First-principles data

## Pb2HgSn3S6 (space group C2/m)
optB88-vdW results
unit cell volume: 636.6 Å³
number of formula units Z: 2
volume per atom: 26.52 Å³

## NaAu3TiS4 (space group P-43m)
PBEsol results
unit cell volume: 203.8 Å³
number of atoms in the cell: 9

## AlFeSi (space group I4mm)
r2SCAN results
unit cell volume (Z = 2): 72.42 Å³

## Ir7Ni (space group Fm-3m)
r2SCAN results
unit cell volume: 445.1 Å³
number of formula units Z: 4
volume per atom: 13.91 Å³

## Cu4S3O (space group I-42m)
PBEsol results
unit cell volume: 246.3 Å³
number of atoms in the cell: 16

## Ba2Br5 (space group Ibam)
optB88-vdW results
unit cell volume: 940.0 Å³
number of formula units Z: 4
volume per atom: 33.57 Å³

## CoPdHf (space group I4mm)
PBEsol results
unit cell volume (Z = 2): 90.70 Å³

## GaCo4Y (space group F-43m)
LDA results
remark: doubtful
unit cell volume: 303.4 Å³
number of atoms in the cell: 24
volume per atom: 12.64 Å³

## barium chloride (BaCl2) (space group P-62m)
PBEsol results
unit cell volume: 256.3 Å³
number of formula units Z: 3
volume per atom: 28.48 Å³

## CrPdRbF6 (space group Imma)
r2SCAN results
unit cell volume (Z = 4): 566.3 Å³
volume per atom: 15.73 Å³

## In2LaCsBr6 (space group R3)
PET-OMat-S (machine-learned potential) results
unit cell volume (hexagonal axes, Z = 3): 1342 Å³
volume per atom: 44.74 Å³

## NbZrPb2O6 (space group Pmm2)
SevenNet-l3i5 (machine-learned potential) results
unit cell volume (10 atoms): 146.1 Å³
volume per atom: 14.61 Å³

## low quartz (silica)
Vashishta (force field) results
unit cell volume (9 atoms): 113.2 Å³
volume per atom: 12.58 Å³

## SnGa (space group Aem2)
r2SCAN results
unit cell volume (Z = 8): 406.9 Å³

## SrCaIr2 (space group Pmc21)
PBEsol results
unit cell volume: 204.8 Å³
number of formula units Z: 2
volume per atom: 25.60 Å³

## ThPtGe (space group P63/mmc)
r2SCAN results
unit cell volume: 262.0 Å³
number of formula units Z: 4
volume per atom: 21.83 Å³